Formula & Symmetry & Case & Functional & Remark & Result & measured \\
\hline
PtTeBr$_{2}$ & P$\bar{1}$ & - & r2SCAN+rVV10 & - & elastic modulus c$_{24}$ 8.3 GPa; elastic modulus c$_{25}$ 1.9 GPa; elastic modulus c$_{26}$ -15.2 GPa; elastic modulus c$_{34}$ -3.4 GPa; elastic modulus c$_{35}$ -1.1 GPa; elastic modulus c$_{36}$ -4.1 GPa & - \\
CuBS$_{2}$ & I$\bar{4}$2d & - & r²SCAN & - & calculated density 4.09 g/cc; E$_{compound}$ − E$_{competing}$ phases -16 meV/atom; E$_{coh}$ 4.44 eV atom⁻¹ & - \\
C$_{9}$H$_{10}$N$_{2}$O$_{5}$ & P$\bar{1}$ & - & r2SCAN+rVV10 & - & nearest-neighbour bond length d(H–O) 1.00 angstrom; nearest-neighbour bond length d(H–N) 1.01 angstrom; nearest-neighbour bond length d(C–H) 1.08 angstrom; nearest-neighbour bond length d(C–O) 1.21 angstrom; nearest-neighbour bond length d(C–N) 1.32 angstrom & - \\
NiSi$_{2}$(110) (Fm$\bar{3}$m)/LaAlO$_{3}$(10$\bar{1}$4) (R$\bar{3}$c) junction & - & - & r2SCAN+rVV10 & - & shortest distance across the interface 1.68 angstrom; interface dipole potential step ΔV 0.85 eV & - \\
C54 TiSi$_{2}$ (131) surface & Fddd & - & r²SCAN & - & work function Φ 4.14 eV & TiSi2 (Fddd): work function 3.95 eV \\
Sc$_{3}$OsO & Cmcm & - & r²SCAN & - & ħω_p 2.50 eV; Fermi-surface rms average of v$_{F}$ 2.33 ×10⁵ m/s; ρλ 20.6 ×10⁻¹⁶ Ω m²; smallest principal plasma frequency 1.66 eV; ω$_{p}$,max 3.50 eV; resistivity × MFP along the best axis 12.2 ×10⁻¹⁶ Ω m² & - \\
Sr$_{2}$Mg$_{15}$Al$_{2}$ & R$\bar{3}$m & - & r²SCAN & - & partial DOS of Sr 4d states at E$_{F}$ per eV and Sr atom 0.78; partial DOS of Al 3p states at E$_{F}$ per eV and Al atom 0.34 & - \\
CaB$_{3}$O$_{5}$(OH) & Pna2$_{1}$ & - & r2SCAN with spin–orbit coupling & - & r²SCAN energy gap with spin-orbit interaction 6.29 eV & - \\
La2Pt4Al3Sn & P-4m2 & - & r²SCAN & - & K$_{0}$ 124 GPa & - \\
Mo$_{3}$Te$_{4}$(01$\bar{1}$2) (R$\bar{3}$) on AgCd$_{2}$GaS$_{4}$(100) (Pmn2$_{1}$) & - & - & r2SCAN+rVV10 with HSE06 band edges & this method failed a lab check: a barrier's change between two metals on one substrate & electron injection barrier 0.932 eV; hole injection barrier 1.29 eV & - \\
Ba$_{2}$V$_{2}$TeO$_{10}$ & Pbca & - & r²SCAN & - & calculated direct band gap with SOC 3.10 eV & - \\
melt-quenched amorphous O-Al (40 at.% Al, balance O) & - & Li-on-Al substitution, site-to-site average & HSE06 & this method missed its lab check; a learned potential made the glass; only 3 of 6 sites gave a value & ε$_{vert}$(-2→-1) − E$_{VBM}$ 0.59 eV; unrelaxed charge transition level, energy below E$_{CBM}$, -2 → -1 in the -2 geometry 4.90 eV & - \\
In2SbP & I-42d & - & HSE06 with spin–orbit coupling & - & undoped electrical conductivity over relaxation time along the a axis at 600 K 0.0029 ×10¹⁸ per Ω m s; undoped electrical conductivity over relaxation time along the a axis at 900 K 0.053 ×10¹⁸ per Ω m s; σ$_{cc}$/τ at zero doping and T = 600 K 0.0032 ×10¹⁸ per Ω m s; σ$_{cc}$/τ at zero doping and T = 900 K 0.057 ×10¹⁸ per Ω m s & - \\
CH$_{4}$N$_{2}$O & Pnma & - & rVV10 & - & directional harmonic mean hole mass ⟨1/m$_{h}$*⟩⁻¹ 3.614 m_e & - \\
Pd$_{3}$Be & Cmcm & - & r²SCAN & - & resistivity × MFP, worst axis 15.2 ×10⁻¹⁶ Ω m² & - \\
RuAl(110) (Pm$\bar{3}$m)/Hf$_{2}$N$_{2}$S(01$\bar{1}$1) (P$\bar{3}$m1) junction & - & - & r2SCAN+rVV10 & - & shortest distance across the interface 2.03 angstrom; interface dipole potential step ΔV 0.65 eV & - \\